Calculated properties

Zn$_{6}$Te$_{5}$S in Cm, under biaxial strain of -1% in the (001) plane | HSE06+D3(BJ) | calculated band gap 1.8 eV
Al$_{2}$NiSe$_{4}$ in R$\bar{3}$m | r2SCAN+rVV10 | shear modulus 22.1 GPa | Young's modulus 55.7 GPa | Poisson ratio 0.26 | density 4.52 g/cm³ | hydrostatic bulk modulus 35.4 GPa | universal anisotropy index 2.2
α-Na2S2 in P-62m, holes | HSE06+SOC | highest power factor over relaxation time (with a coefficient of at least 100 microvolt per K, 300 K) 11 ×10¹⁰ W/(m K² s)
Hf$_{6}$NS in R$\bar{3}$ | r²SCAN | plasma frequency 2.37 eV | rms Fermi velocity 3.36 ×10⁵ m/s | resistivity times mean free path 30.3 ×10⁻¹⁶ Ω m² | lowest plasma frequency 2.11 eV | highest plasma frequency 2.49 eV | resistivity times mean free path along best axis 27.6 ×10⁻¹⁶ Ω m²
BaZn$_{2}$As$_{2}$O$_{8}$ in P2$_{1}$/c, antisite barium on the zinc sublattice (Ba$_{\mathrm{Zn}}$), crystallographic site 4e, x/a = 0.43, y/b = 0.08, z/c = 0.72 | r2SCAN with HSE06 band edges (remark: further charges may be stable) | zero phonon line (electron capture at charge +1) 4.02 eV | relaxation energy (electron capture at charge +1) 1.33 eV | mean phonon energy (electron capture at charge +1) 54 meV | lower bound on the Huang Rhys factor (electron capture at charge +1) 24.9 | classical barrier to nonradiative capture (electron capture at charge +1) 1.35 eV | emission peak if radiative (electron capture at charge +1) 2.69 eV
Zr$_{6}$Rb$_{4}$BCl$_{18}$ in C2/m | r2SCAN+rVV10 shifted to the HSE06 gap | refractive index at long wavelengths 2.17 | electronic permittivity 4.72 | refractive index at 589 nm 2.29 | birefringence at long wavelengths 0.028 | birefringence at 589 nm 0.152 | onset of direct absorption at 1 per μm 1.81 eV
Y3NiAg2In3 in P-62m | r²SCAN | unscreened plasma energy of free electrons 3.64 eV | least unscreened plasma energy over polarisations 2.69 eV | lowest plasmon 12.60 eV | plasmonic quality −ε1/ε2 at 633 nm 0.02 | sunlight absorbed by an opaque piece 44 % | daylight through a 10 nm film 28 %
InAl3P2As2 in Amm2, +3.6% uniaxial strain along [100] | LDA | calculated band gap 1.1 eV
AlCd$_{2}$AgO$_{4}$ in I$\bar{4}$2m, hole carriers | r2SCAN+SOC (remark: The undoped crystal's own electrons and holes change the coefficient by 10 μV/K or more up to 10¹⁸ per cm³ at 300 K, up to 10²⁰ at 600 K and up to 10²⁰ at 900 K, and the second set's often at heavier doping and lower temperature too. Those values, of which some even have their sign reversed, hang on the gap, and on giving electrons and holes the same relaxation time. r2SCAN usually makes a gap too narrow. HSE06 gives these bands a gap of 1.34 eV) | highest power factor over relaxation time (300 K) 25 ×10¹⁰ W/(m K² s) | highest power factor over relaxation time (600 K) 40 ×10¹⁰ W/(m K² s) | highest power factor over relaxation time (900 K) 40 ×10¹⁰ W/(m K² s)
URb$_{2}$Br$_{5}$F in Cm | r2SCAN+U shifted to the HSE06 gap | refractive index at 589 nm (nearly perpendicular to the bc plane) 1.72 | refractive index at 589 nm (along b) 1.74 | refractive index at 589 nm (at 5° from c) 1.74
Y$_{2}$LaN$_{3}$ in C2/m | r²SCAN | volume 16 Å³/atom
FeNbP$_{2}$ in Pnma | r²SCAN | Curie temperature 497 K | mean field temperature 778 K | Curie Weiss temperature 778 K | magnon bandwidth 358 meV
amorphous AlN, interstitial Cu, mean over sites | HSE06 (remark: this method failed its lab check in oxides; a learned potential made the glass) | transition level above valence band (+1/-1) 2.87 eV | transition level below conduction band (+1/-1) 0.65 eV
CoTiF6 in R-3 | r2SCAN+U | energy above hull 0.0 meV/atom | density 3.50 g/cm³
amorphous Ag23Se77 | r2SCAN+rVV10 (remark: a learned potential made the glass) | density 5.568 g/cm³ | Young's modulus 24.870 GPa | mean coordination 3.283 | mean bond length 2.580 Å | formation energy 0.055 eV/atom
SrBaAsI in R3m | r²SCAN | lowest optical phonon at the zone centre (negative if imaginary) 55.49 cm⁻¹
Bi8Se9 in R-3m, dilute F solute on Se's site | r2SCAN+rVV10 (remark: with a chemical potential of -0.73 eV for the replaced atom) | heat of solution from its element -2.31 eV
Co$_{4}$LaBaP$_{4}$ in P4/mmm | r²SCAN | plasma frequency 3.56 eV | rms Fermi velocity 4.28 ×10⁵ m/s | resistivity times mean free path 17.7 ×10⁻¹⁶ Ω m² | lowest plasma frequency 1.42 eV | highest plasma frequency 4.25 eV | resistivity times mean free path along best axis 12.5 ×10⁻¹⁶ Ω m²
VPb$_{2}$RbCl$_{8}$ in P2/m | r2SCAN+U+rVV10 | formation energy -1.5 eV/atom
Ni$_{2}$Mg$_{5}$Y$_{4}$ in P2/m | r²SCAN | unscreened plasma energy of free electrons 3.20 eV | least unscreened plasma energy over polarisations 2.97 eV | lowest plasmon 12.18 eV | plasmonic quality −ε1/ε2 at 633 nm 0.58 | sunlight absorbed by an opaque piece 35 % | daylight through a 10 nm film 36 %
In$_{2}$ZnAg$_{2}$S$_{5}$ in Cm, substitutional aluminum impurity at the zinc site (Al$_{\mathrm{Zn}}$), under the most favorable growth conditions for the defect | r2SCAN with HSE06 band edges | formation energy with Fermi level in mid gap 0.16 eV
Y2RhSn4 in Amm2 | r²SCAN | unscreened plasma energy of free electrons 3.73 eV | least unscreened plasma energy over polarisations 2.62 eV | lowest plasmon 13.44 eV | sunlight absorbed by an opaque piece 45 % | daylight through a 10 nm film 23 % | width of hyperbolic range 0.00 eV
P2/c InNbO4(010) on I-42d CuInSe2(101) | r2SCAN+rVV10 | work of separation 0.655 J/m² | shortest distance across 2.12 Å | interface dipole -0.412 eV
W4VN5 in P-6m2 | HSE06 | volume 10 Å³/atom